Computed values

Ta2CrFe intermetallic [Fm-3m] | PBEsol+DMFT | Sommerfeld coefficient γ: 5.532 mJ/(mol K²)